Formula & Symmetry & Case & Functional & Magnetic moment [μB/atom] \\
\hline
FeCo4Ni8 & C2/m & at 2 GPa & HSE12 & 1.32 \\
Sr$_2$CrHfO$_6$ & I4/m, no. 87 & - & r2SCAN+U & 0.00 \\
Sr$_3$Ir & P$\bar{3}$1m, no. 162 & - & r2SCAN+rVV10 & 0.00 \\
phase III sodium sulphate & - & - & r2SCAN meta-GGA & 0.00 \\